{"compound": "KCO3", "space_group": "C2", "method": "DFT-r2SCAN", "cell volume V [Å³]": 312.6, "number of atoms in the cell": 20}
{"compound": "BiScSe3", "space_group": "P2_1/m", "method": "r2SCAN+rVV10", "cell volume V [Å³]": 273.9, "number of atoms in the cell": 10, "volume per atom [Å³]": 27.39}
{"compound": "C15 Al2Y", "method": "BEEF-vdW", "cell volume V [Å³]": 486.0, "number of formula units Z": 8}
{"compound": "BiRuO3", "space_group": "R3c", "method": "DFT-PBE", "cell volume V (hexagonal axes) [Å³]": 369.2, "number of atoms in the cell": 30}
{"compound": "Ge2NbW", "space_group": "P-6m2", "method": "optB88-vdW", "cell volume V [Å³]": 67.84, "number of formula units Z": 1, "volume per atom [Å³]": 16.96}
{"compound": "chalcopyrite N2SnZn", "space_group": "I-42d", "method": "DFT-PBEsol", "cell volume V (Z = 4) [Å³]": 214.3}
{"compound": "As2Mn6Na5Sb4", "space_group": "Cmm2", "method": "DFT-r2SCAN", "cell volume V (34 atoms) [Å³]": 819.1}
{"compound": "Be3HgS3Se", "space_group": "R3m", "method": "DFT-r2SCAN", "cell volume V (hexagonal axes) [Å³]": 422.7, "number of atoms in the cell": 24}
{"compound": "AgKO6Ta2", "space_group": "R32", "method": "DFT-r2SCAN", "cell volume V (hexagonal axes, 30 atoms) [Å³]": 375.3}
{"compound": "In3Sc6Zr", "space_group": "P2_1/m", "method": "DFT-r2SCAN", "cell volume V (Z = 2) [Å³]": 463.0}
{"compound": "GaNb4Si", "space_group": "I422", "method": "DFT-r2SCAN", "cell volume V (Z = 2) [Å³]": 200.1}
{"compound": "O6Ru2S", "space_group": "P2/c", "method": "r2SCAN+rVV10", "cell volume V (Z = 2) [Å³]": 229.7}